Calculations on tetragonal LaSSb [P4/nmm, #129] with PET-MAD-S 1.6 (machine-learned potential) yield a B_0 of 71 GPa.
With r²SCAN, we obtain for perovskite ErO₃V a B_0 of 206 GPa.
Calculations on orthorhombic LiNbRb₂Se₄ [Fddd, #70] with r2SCAN+rVV10 yield a B_0 of 16 GPa.
Calculations on orthorhombic Al₂BaSr₂ [Cmc2₁, #36] with r2SCAN+rVV10 yield a B_0 of 20 GPa.
With r²SCAN, we obtain for Y3ZrIr8 [R3m] a B_0 of 226 GPa.
Calculations on monoclinic BaFSbTe₂ [P2₁/c, #14] with rVV10 yield a B_0 of 25 GPa.
With r²SCAN, we obtain for rhombohedral Ba₂O₁₆Zr₇ [R3̄, #148] a B_0 of 187 GPa.
With r²SCAN, we obtain for monoclinic Fe₅Ni₇ [C2/m, #12] a B_0 of 195 GPa.